Compound; Space group; Functional; Result
PtNi; Pmmn; SevenNet-l3i5 (machine-learned potential); unit cell volume (4 atoms) 53.25 Å³
LaAuSb2; P4/nmm; r2SCAN+rVV10; "unit cell volume 208.5 Å³; number of atoms in the cell 8"
CsSe; P63/m; DFT (r2SCAN); unit cell volume (12 atoms) 511.4 Å³
LaGaSb2; C2221; r2SCAN+rVV10; "unit cell volume 440.6 Å³; number of formula units Z 4; volume per atom 27.54 Å³"
KNaH2SeS; Pm; PET-OMat-S+D3(BJ) (machine-learned potential); unit cell volume (6 atoms) 127.2 Å³
ordered Sn0.25Ge0.75Te; P3m1; r2SCAN+rVV10; "unit cell volume (8 atoms) 257.0 Å³; volume per atom 32.12 Å³"
K4HfTi3S8; R-3m; DFT (PBEsol); "unit cell volume (hexagonal axes) 970.5 Å³; number of formula units Z 3; volume per atom 20.22 Å³"
MoTaAlC; P63mc; PET-OMat-S (machine-learned potential); unit cell volume (Z = 2) 112.4 Å³